First-principles data

| Formula | Symmetry | Theory | Formation energy [eV/atom] |
|---|---|---|---|
| PtAgCuAl3 | Pmm2 | PET-OMAD-S (machine-learned potential) | -0.31 |
| tetragonal Fe3Yb2Si5 | P4/mnc | r2SCAN meta-GGA | -0.48 |
| monoclinic Li2Ni(CO3)2·4H2O | P21/c | r2SCAN+U+rVV10 | -1.40 |
| monoclinic AgAu(CN)4 (silver tetracyanoaurate) | P2/c | r2SCAN meta-GGA | 0.56 |